Simulation summary

Compound	Symmetry	System	Functional	Remark	Result	lab value
Nd2Tl3Zn3	Pmmm, #47	+0.8% biaxial strain in the (010) plane	GGA-PBE	-	computed band gap 0.00 eV	-
AgSn2Y	I4/mcm, #140	-	r2SCAN meta-GGA	-	ΔEf -0.45 eV atom⁻¹	-
Ni5O12U2	R-3, #148	-	r²SCAN+rVV10	-	volume 10.8 Å³/atom	-
IrLaPtSi2	P4/nmm, #129	-	r2SCAN meta-GGA	-	ρ 10.83 g/cm^3; energy of cohesion 6.40 eV atom⁻¹; D(EF) 0.308 per eV per atom	-
LuOs2Ta	Fm-3m, #225	-	r2SCAN meta-GGA	-	ρ 18.11 g/cm^3; energy of cohesion 7.56 eV atom⁻¹; D(EF) 0.11 per eV per atom	-
Y5C2I8	C2/m	-	r²SCAN+rVV10	-	volume 31.7 Å³/atom	-
LiBePO4	Pc	-	r2SCAN meta-GGA	-	ρ 2.66 g/cm^3; decomposition energy ΔEd (compound minus competing phases) 12 meV/atom; energy of cohesion 5.56 eV atom⁻¹	-
rhombohedral cesium germanium tribromide	-	-	r²SCAN+rVV10	-	ρ 4.24 g/cm^3; energy of cohesion 3.10 eV atom⁻¹	-
AsP3Te4Th4	I-42m, #121	-	SevenNet-l3i5 (machine-learned potential)	-	ΔEf -1.19 eV atom⁻¹	-
Ca3Cd2In	P4/mmm, #123	-	phonons alone in PBEsol, at 300 K	-	electron mean free path λ (300 K) 8.1 nm	-
Tl2Hf3Se4Br6	R-3	-	HSE06 hybrid DFT	-	computed band gap 1.24 eV	-
gadolinium diboride (GdB2)	Fd-3m, #227	-	r2SCAN meta-GGA	-	maximum on-site magnetic moment 7.01 Bohr magnetons; Js 2.32 T; magnitude of the spin polarisation of the Fermi-level density of states 22 %; energy advantage of parallel spin alignment over the best alternative arrangement 6 meV per magnetic atom	-
O6OsScSr2	C2/m, #12	-	r2SCAN meta-GGA	-	ΔEf -2.79 eV atom⁻¹	-
BaMnCoP2	P4/nmm	double counting: fixed, kelvin: 600	PBEsol+DMFT at 600 K with a fixed double counting, paramagnetic	-	computed paramagnetic-phase band gap from dynamical mean-field theory 0.0 eV; largest long-lived local moment along one axis in paramagnetic DMFT 3.1 Bohr magnetons; maximum instantaneous local moment along a single axis (DMFT) 3.39 Bohr magnetons	-
AlNbRhRu	P4mm, #99	-	GGA-PBE	-	computed band gap 0.00 eV	-
Y4As3P	Pm-3m	-	DFT-LDA	-	volume 22.7 Å³/atom	-
ordered Mg0.5Cd0.5S	P2_13, #198	-	r2SCAN meta-GGA	-	ΔEf -1.12 eV atom⁻¹	-
Bi4Cs2S7	C2/m, #12	-	r2SCAN meta-GGA	-	magnetic moment per atom 0.00 μB/atom	-
KO12Sb5Zn	R-3m, #166	-	r2SCAN meta-GGA	-	volume 15.6 Å³/atom	-
AsAuCa2	Fm-3m, #225	-	r2SCAN meta-GGA	-	volume 23.6 Å³/atom	-
lithium fluoride (LiF)	-	+1.5% uniaxial strain along [001]	GGA-PBEsol	-	ρ 2.660 g/cm^3; average nearest-neighbor distance 1.995 Å; distance from lithium to the closest atom in its first coordination shell 1.995 Å; largest Li–ligand distance in the first coordination shell 2.033 Å; avg. transverse strain εT -0.382 %	unstrained LiF (Fm-3m): density 2.6 g/cm³ (single crystal, 293 K)
FeS	P4/nmm	sheet, 2 layers	PBE+D3(BJ)	doubtful	cleavage energy Ecl 0.51 J m⁻²	-
Li2NaP3Zn3	R3m, #160	-	r2SCAN meta-GGA	-	ρ 3.77 g/cm^3; decomposition energy ΔEd (compound minus competing phases) 66 meV/atom; energy of cohesion 2.65 eV atom⁻¹	-
monoclinic basic iron sulfate	C2/c, #15	-	GGA-PBE	-	magnetic moment per atom 0.00 μB/atom	-
Ba3FeO9Ta2	P-3m1, #164	-	r²SCAN+U	-	maximum on-site magnetic moment 3.51 Bohr magnetons; Js 0.00 T; energy advantage of parallel spin alignment over the best alternative arrangement -1 meV per magnetic atom	-
TaTe2Zr2	I4/mmm, #139	-	GGA-PBE	-	magnetic moment per atom 0.00 μB/atom	-
B5CRb	P4/nmm, #129	-	r2SCAN meta-GGA	-	volume 10.4 Å³/atom	-
half-Heusler GeHfPt	-	-1% biaxial strain in the (110) plane	GGA-PBEsol	-	computed smallest direct gap 1.289 eV	-
Li3NbPd2	P4/mmm, #123	-	r2SCAN meta-GGA	-	spectral bandwidth of optical hyperbolicity 0.00 eV; metric chroma (C*) 5; color coordinate L* 80; color coordinate a* 5; b* value 3; lowest principal plasma energy 4.90 eV	-
AsO6Sc3	P-3, #147	-	r²SCAN+D4	-	ρ 3.90 g/cm^3; decomposition energy ΔEd (compound minus competing phases) 49 meV/atom	-
OSSc2	R-3m, #166	-	r2SCAN meta-GGA	-	computed band gap 0.00 eV	-
strontium hexahydroxocuprate(II) (Sr2Cu(OH)6)	P2_1/c, #14	-	r²SCAN+rVV10	the magnetic order is undecided	maximum on-site magnetic moment 0.69 Bohr magnetons; Js 0.08 T; energy advantage of parallel spin alignment over the best alternative arrangement 0.0 meV per magnetic atom	-